First-principles data

Compound & Space group & Method & Remark & Magnetic moment [μB per formula unit] \\
\hline
UAsTe & P4/nmm, no. 129 & AM05 & - & 2.19 \\
BaCrSb$_{2}$ & I4/mmm, no. 139 & LDA & - & 0.00 \\
SrV2O5 & Pmmn & r2SCAN+rVV10 & - & 0.00 \\
Ba5Ta4S15 & P63/mmc & HSEsol & - & 0.00 \\
Fe$_{5}$Co$_{2}$ & Fmmm, no. 69 & r²SCAN & another spin order may be lower & 16.83 \\
Cu$_{2}$FeSiTe$_{4}$ & Fmm2, no. 42 & PBE+U & - & 0.00 \\
Sr$_{2}$CaPtO$_{6}$ & P2$_{1}$/c, no. 14 & r²SCAN & - & 2.0 \\
W$_{5}$MnB$_{18}$ & P3m1, no. 156 & LDA & - & 0.00 \\
Fe2P2O7 & P21/c & r2SCAN+U & - & 0.00 \\
Ni$_{7}$Ge & Fm$\bar{3}$m, no. 225 & MS-B86bl & - & 3.64 \\
Pb$_{2}$TiMnO$_{6}$ & P4/mmm, no. 123 & PBE+U & another spin order may be lower & 3.15 \\
Pb$_{6}$GeO$_{8}$ & F$\bar{4}$3m, no. 216 & r2SCAN+rVV10 & - & 0.00 \\